First-principles data

With DFT (r2SCAN), we obtain for MgPt5Sb (magnesium platinum antimonide) in P4/mmm a total DOS at the Fermi energy calculated with SOC of 0.46 per eV per atom.

Calculations on BiGaB2O6 in R-3c with DFT (r2SCAN) yield an elastic shear modulus of 53 GPa and a Young's modulus of elasticity of 143 GPa.

With DFT (r2SCAN), we obtain for intermetallic Ca2Ni3Zn in P63/mmc a real part of the dielectric function at 633 nm of -6.6 and an optical dielectric constant (imaginary part, 633 nm) of 18.

Calculations on intermetallic MgAg14Au in Amm2 with DFT (r2SCAN) yield a 4d-projected electron count per Ag site in the occupied bands of 9.9, an occupied Ag 4d band centre relative to EF of -4.84 eV, a 5d-projected electron count per Au site in the occupied bands of 9.8 and an occupied Au 5d band centre relative to EF of -4.57 eV.

Calculations on Ta4CuB (tantalum copper boride) in P4/mcc with DFT (r2SCAN) yield a tantalum 5d density of states at the Fermi energy per eV per tantalum atom of 0.61, a copper 3d density of states at the Fermi energy per eV per copper atom of 0.22 and a boron 2p density of states at the Fermi energy per eV per boron atom of 0.11.

With DFT (r2SCAN), we obtain for intermetallic MgRuIrSn in F-43m a cell volume per atom of 15.5 A^3/atom.

With r2SCAN+rVV10 with HSE06 band edges, we obtain for Rh (001) on rutile-structured GeO2 (100) an Ec − EF at the interface of 0.809 eV.

With r2SCAN+U, we obtain for NiPtF6 (nickel platinum fluoride) in R-3 (temp. 300 K) a median mean free path of heat carriers of 34 nm, a κ-weighted median phonon speed of 2.8 km/s and a median heat-carrier lifetime of 12 ps.

With PBE0, we obtain for Mg on Hf's site next to interstitial H in HfZrO4 in Pc (an ordered alloy) a pairing energy for Mg_Hf′′ + H_i^{•} → (Mg_Hf–H_i)′ (energy released on pairing) of 0.80 eV and a pairing energy for Mg_Hf′′ + H_i′ → (Mg_Hf–H_i)′′′ (energy released on pairing) of -0.05 eV.

Calculations on CuSrTeF in P4/nmm with hybrid DFT (HSE06) yield a theoretical band gap of 2.52 eV.

Calculations on the (310) Ca3AsBr3 surface in Pm-3m (terminated by Br (out of CaAsBr) over half a layer of Ca2Br2, Br (out of CaAsBr) and Ca2Br2, from the bulk band edges) with r2SCAN+rVV10 yield an E_vac − E_VBM of 4.83 eV.

With MACE-MPA-0 (machine-learned potential), we obtain for LaAlGa2O6 in R-3 (remark: without LO-TO splitting) a top zone-centre optical mode of 606 1/cm.

With r2SCAN with HSE06 band edges, we obtain for a Zn/CdSe (10-10) Schottky contact (remark: this method failed a lab check: a barrier's change between two contacts on one III–V crystal; this method failed a lab check: a barrier's change between two nitrides or other such compounds on Si or Ge) an Ec − EF at the interface of -0.118 eV and an EF − Ev at the interface of 1.53 eV.

With DFT (r2SCAN), we obtain for intermetallic NbRuRhGa in F-43m a lightness (L*) of 77, a redness (a*) of 2, a b* value of -5 and a CIELAB chroma of 5.

Calculations on intermetallic Y12Cu5In in Immm with DFT (r2SCAN) yield a ρλ figure of merit along the worst transport axis of 54.0 ×10⁻¹⁶ Ω m².

With BEEF-vdW, we obtain for MoP2 (molybdenum phosphide) in Cmc21 (external pressure of 9 GPa) a cell volume per atom of 14.1 A^3/atom.

Calculations on electrons in In2SiTe in I-42d with HSE06+SOC yield a peak relaxation-time-normalized power factor at room temperature with S at least 100 μV K⁻¹ in absolute value of 1.0 ×10¹⁰ W/(m K² s) and a peak relaxation-time-normalized power factor at 600 K with S at least 100 μV K⁻¹ in absolute value of 40 ×10¹⁰ W/(m K² s).

With hybrid DFT (HSE06), we obtain for CdAgNaSiTe4 in I-4 a theoretical band gap of 1.96 eV.

Calculations on YAuP2 (yttrium gold phosphide) in I-4m2 with hybrid DFT (HSE06) yield a frequency of the lowest Γ-point optical mode (negative values denote imaginary frequencies) of -79.23 1/cm.

With r2SCAN+rVV10, we obtain for BaCuSbTe3 in P21/m an elastic modulus c11 of 47.9 GPa, an elastic modulus c12 of 29.6 GPa, an elastic modulus c13 of 24.2 GPa, an elastic modulus c22 of 78.3 GPa, an elastic modulus c23 of 15.7 GPa and an elastic modulus c33 of 66.4 GPa.

With r2SCAN shifted to the HSE06 gap, we obtain for KTlCdF6 (potassium thallium cadmium fluoride) in P312 a long-wavelength refractive index of 1.48, an ε_inf of 2.18, an index of refraction at 589 nm of 1.49, an optical anisotropy Δn in the long-wavelength limit of 0.034, a birefringence value (Δn) at λ = 589 nm of 0.036 and a νd of 51.

With DFT (r2SCAN), we obtain for intermetallic YPd14Sn in P4/mmm a reflectance (λ = 450 nm) of 56 %, a reflectance (λ = 550 nm) of 58 %, a reflectance (λ = 633 nm) of 63 % and a reflectance (λ = 650 nm) of 64 %.

Calculations on NbMo2Fe9 in R-3m with DFT (r2SCAN) yield a magnetization of 1.59 T and a spin polarization P at the Fermi energy of 19 %.

With DFT (r2SCAN), we obtain for LaMgCu2Si2 in P-3m1 an elastic modulus c11 of 205 GPa, an elastic modulus c12 of 54.5 GPa, an elastic modulus c13 of 50.6 GPa, an elastic modulus c33 of 143 GPa, an elastic modulus c44 of 59.4 GPa and an elastic modulus c14 of 17.5 GPa.

Calculations on VB2 (10-11) on a TlInS2 (0001) substrate with r2SCAN+rVV10 with HSE06 band edges (remark: this method failed a lab check: a barrier's change between two metals on one substrate) yield an Ec − EF at the interface of -0.115 eV and an EF − Ev at the interface of 0.898 eV.

With DFT-PBEsol, we obtain for intermetallic Ti2In3 in P4/m an elastic stiffness constant C33 of 148.2 GPa, an elastic stiffness constant C44 of 72.40 GPa, a ν_VRH of 0.265, a longitudinal sound speed in the polycrystalline material of 4.755 km/s, a vt (polycrystal) of 2.689 km/s and an elastic Debye temperature θD of 332.3 K.

With DFT-PBEsol, we obtain for the (110) InSb-IV surface in Cmcm (8.7 Å thick) (remark: doubtful: the cells may differ in a second way, such as a distortion that only some of them made, so their differences needn't come from the stated change) a density of states within about 0.2 eV of the Fermi energy of 0.389 states/eV per atom.

With r2SCAN+SOC, we obtain for PON3H6 in P21/c a VB spin splitting of 0.00 meV, a linear spin-splitting coefficient for holes of 0.00 eV Å, a magnitude of the conduction-band spin splitting of 0.00 meV and a conduction-band spin-splitting coefficient α of 0.00 eV Å.

Calculations on ordered In0.25Ga0.375Al0.375N in P3m1 with hybrid DFT (HSE06) yield a theoretical band gap of 2.23 eV.

With DFT (r2SCAN), we obtain for MgKBO3 in P213 (temp. 600 K) a median mean free path of heat carriers of 6.1 nm, a κ-weighted median phonon speed of 2.9 km/s and a median heat-carrier lifetime of 1.9 ps.

With r2SCAN+rVV10 with HSE06 band edges, we obtain for C vacancy in C16H13ClO2S in P-1 (site 2i at 0.31 0.05 1.02, in equilibrium with the phases into which the crystal would decompose) a formation energy (EF = Eg/2) of 1.00 eV.

With hybrid DFT (HSE06), we obtain for LaCsP4O12 in P21 a ΔHf of -2.60 eV per atom.